- TaZr3N (Pm-3m): TM theoretical band gap 0.0 eV
- cobalt monosilicide (Pnma): r2SCAN meta-GGA density 6.366 g/cm³, mean distance to the nearest neighbour 2.265 Å, lattice constant a 5.249 Å, lattice constant b 2.892 Å, lattice constant c 5.981 Å, mean distance from Co to its 10 nearest neighbours 2.481 Å [observed: CoSi (P213): density = 6.58 g/cm³]
- SnRuMg2 (P6_3/mmc): HSE12s density of states within about 0.2 eV of the Fermi level 0.497 states/eV per atom
- MgSi5 (Cm): r2SCAN meta-GGA volume 20 Å³ per atom
- lanthanum diantimonide (P2_1/c): r2SCAN+rVV10 electrons per atom (filled shells, La 5d) 2.1, band centre from the Fermi level (filled shells, La 5d) -2.68 eV, electrons per atom (filled shells, La 4f) 0.2, band centre from the Fermi level (filled shells, La 4f) -1.60 eV, electrons per atom (filled shells, Sb 5s) 1.6, band centre from the Fermi level (filled shells, Sb 5s) -9.23 eV
- GaScS3 (Cmc2_1): r2SCAN+rVV10 barrier to sliding 2.86 meV/Å²
- NbTaHf2Ge2 (Immm): DFT (PBEsol) volume 18 Å³ per atom
- Zn5Be2S5Te2 (R3m): DFT (PBEsol) bulk modulus 70 GPa